{"compound": "crystalline OsPd on amorphous HfO2", "method": "DFT-r2SCAN", "remark": "a learned potential made the glass; this method failed its lab check", "eWF [eV]": 4.676}
{"compound": "Bi₃AsSe₃", "space_group": "P2₁/m", "method": "the study of doping limits (r2SCAN+rVV10, against HSE06's band edges)", "depth of the n-type pinning level below the bottom of the conduction band [eV]": -0.19, "EF − EV at the p-type doping limit [eV]": 0.56}
{"compound": "alpha-aluminum(III) oxide", "system": "pair made of a C substitutional on Al and a Mg substitutional on Al", "method": "DFT-r2SCAN", "remark": "C_Al–Mg_Al(-5) has rearranged away from the named sites; the host may rearrange around C_Al–Mg_Al(-5); some electrons of C_Al–Mg_Al(-5) may be the host's own; C_Al–Mg_Al(-5) may not be converged; C_Al–Mg_Al(-6) can rearrange into a lower defect; C_Al–Mg_Al(-6) has rearranged away from the named sites; the host may rearrange around C_Al–Mg_Al(-6); some electrons of C_Al–Mg_Al(-6) may be the host's own; C_Al–Mg_Al(-6) may not be converged", "ε(5-/6-) − Ev [eV]": 7.20}
{"compound": "NiRh₃", "space_group": "Pmmm", "system": "neutral antisite Rh on the Ni sublattice, 32-atom supercell, Rh-rich conditions", "method": "DFT-PBEsol", "remark": "doubtful: the cells may differ in a second way, such as a distortion that only some of them made, so their differences needn't come from the stated change", "energy of formation [eV]": 0.13}
{"compound": "Cd₂MgO₃", "space_group": "Cmc2₁", "method": "DFT-r2SCAN", "energy above the hull (EAH) [meV per atom]": 85, "atomization energy per atom [eV/atom]": 3.81, "volumetric mass density [g/cm^3]": 5.64}
{"compound": "LiHfPtGa", "space_group": "F-43m", "method": "LAK", "calculated VBM–CBM gap [eV]": 1.50}
{"compound": "Ca2Zn2P3", "space_group": "C2/m", "system": "electrons", "method": "r2SCAN + SOC", "remark": "The undoped crystal's own electrons and holes change the coefficient by 10 μV/K or more up to 10¹⁸ per cm³ at 600 K and up to 10¹⁹ at 900 K, and the second set's often at heavier doping and lower temperature too. Those values hang on the gap, and on giving electrons and holes the same relaxation time. r2SCAN usually makes a gap too narrow. HSE06 gives these bands a gap of 0.98 eV", "thermoelectric power (TEP) at 900 K with doping of 1e+18 per cubic centimetre [μV K⁻¹]": -45, "thermoelectric power (TEP) at 900 K with doping of 1e+19 per cubic centimetre [μV K⁻¹]": -326, "thermoelectric power (TEP) at 900 K with doping of 1e+20 per cubic centimetre [μV K⁻¹]": -228, "thermoelectric power (TEP) at 900 K with doping of 1e+21 per cubic centimetre [μV K⁻¹]": -58}
{"compound": "Bi₄In₁₅Mg", "space_group": "P4/mmm", "method": "r2SCAN+rVV10", "average QTAIM atomic volume of Mg [Å^3]": 8.1, "average QTAIM atomic volume of In [Å^3]": 26.9, "average QTAIM atomic volume of Bi [Å^3]": 33.2}
{"compound": "TaLi₇O₆", "space_group": "R3", "method": "DFT-r2SCAN", "largest longitudinal component of the piezoelectric stress tensor in any direction [C m⁻²]": 0.64, "maximum d33 over all directions [pC/N]": 6.4, "max. piezo charge constant d (shear mode) [pC/N]": 12.3, "magnitude of the piezoelectric charge constant under hydrostatic pressure [pC/N]": 1.0, "effective g33 along the optimum direction [mV m/N]": 58.8, "largest squared thickness coupling factor [%]": 2.4}
{"compound": "6H-IrSrO₃", "system": "(001) surface, outermost layer half a plane of Ir, subsurface O", "method": "DFT-r2SCAN", "surface relaxation Δz of the outer Ir atoms (relative to the slab center, outward positive) [Å]": -0.77}
{"compound": "CuAg₂CaF₆", "space_group": "P2₁/c", "method": "DFT-r2SCAN", "hole effective mass at 6° from the c* axis [mₑ]": 7.0, "effective mass of holes at 6° to the a-axis [mₑ]": 23, "hole eff. mass (b direction) [mₑ]": 32}
{"compound": "PaGeO₄Cl", "space_group": "C2/m", "method": "DFT-r2SCAN", "mh* (∥ c) [mₑ]": 0.65, "effective mass of holes normal to the (100) plane [mₑ]": 46}